Simulation summary

* Ti<sub>4</sub>CN<sub>3</sub> (#221), nitrogen diffusion via vacancies, path: the easiest: r2SCAN on a learned potential's paths E<sub>mig</sub> 4.01 eV